Simulation summary

Calculations on the cesium potassium silver antimonide CsK<sub>2</sub>Ag<sub>3</sub>Sb<sub>2</sub> (R-3m, rhombohedral) with r²SCAN yield a volume of the conventional unit cell (hexagonal axes) of 787.4 Å³ and a number of atoms in the cell of 24. Calculations on the sodium copper selenide NaCuSe (P6<sub>3</sub>/mmc, hexagonal) with HSE yield a volume of the conventional unit cell of 122.1 Å³ and a number of formula units Z of 2. With r²SCAN, we obtain for the lanthanum yttrium aluminum oxide LaYAl<sub>2</sub>O<sub>6</sub> (I-42m, tetragonal) a volume of the conventional unit cell of 210.2 Å³, a number of formula units Z of 2 and a volume per atom of 10.51 Å³. With HSEsol, we obtain for the radium titanium oxide RaTi<sub>2</sub>O<sub>5</sub> (Pnma, orthorhombic) a volume of the conventional unit cell of 439.0 Å³ and a number of formula units Z of 4. Calculations on the ruthenium palladium nickel boride RuPdNi<sub>2</sub>B<sub>2</sub> (Fmm2, orthorhombic) with r²SCAN yield a volume of the conventional unit cell (Z = 4) of 242.5 Å³ and a volume per atom of 10.10 Å³. Calculations on Al2PAs (R3m) with GFN1-xTB (tight binding) yield a volume of the conventional unit cell (hexagonal axes) of 257.4 Å³ and a number of formula units Z of 3. With r2SCAN+rVV10, we obtain for the lithium magnesium gallium selenide LiMg<sub>2</sub>GaSe<sub>4</sub> (I-42m, tetragonal) a volume of the conventional unit cell (16 atoms) of 394.1 Å³. Calculations on C<sub>26</sub>H<sub>24</sub>CoF<sub>2</sub>N<sub>8</sub>O<sub>10</sub> (P-1, triclinic) with r2SCAN+rVV10 yield a volume of the conventional unit cell of 655.3 Å³, a number of atoms in the cell of 71 and a volume per atom of 9.230 Å³. With r²SCAN, we obtain for the indium tin oxide In<sub>3</sub>SnO<sub>6</sub> (R-3, rhombohedral) a volume of the conventional unit cell (hexagonal axes, Z = 6) of 810.0 Å³. With r²SCAN, we obtain for Ca4NdO(BO3)3 (Cm) a volume of the conventional unit cell (Z = 2) of 458.6 Å³ and a volume per atom of 12.74 Å³. Calculations on As<sub>2</sub>OSe<sub>2</sub> (C2/m, monoclinic) with MACE-MPA-0+D3(BJ) (machine-learned potential) yield a volume of the conventional unit cell (Z = 4) of 421.4 Å³. With PET-OMat-S (machine-learned potential), we obtain for Rb3RhH6 (Fm-3m) a volume of the conventional unit cell (Z = 4) of 678.3 Å³. Calculations on distrontium nitride (Sr<sub>2</sub>N) (R-3m, rhombohedral) with r2SCAN+rVV10 yield a volume of the conventional unit cell (hexagonal axes) of 263.8 Å³, a number of formula units Z of 3 and a volume per atom of 29.31 Å³. With r²SCAN, we obtain for ScAu<sub>2</sub>Al<sub>2</sub> intermetallic (P4/nmm, tetragonal) a volume of the conventional unit cell (10 atoms) of 185.3 Å³. With BEEF-vdW, we obtain for copper(I) chromite (CuCrO<sub>2</sub>) (R-3m, rhombohedral) a volume of the conventional unit cell (hexagonal axes) of 136.2 Å³, a number of formula units Z of 3 and a volume per atom of 11.35 Å³. Calculations on Ta7W (Cmmm) with GGA-PBEsol yield a volume of the conventional unit cell (16 atoms) of 277.9 Å³.